Simulation summary

P42/mnm RuO2(110)/Pm-3m BaSnO3(100) stack by r2SCAN+rVV10 with HSE06 band edges (remark: this method failed a lab check: a barrier's change between two metals on one substrate) → Ec − EF at the interface 0.358 eV, EF − Ev at the interface 2.23 eV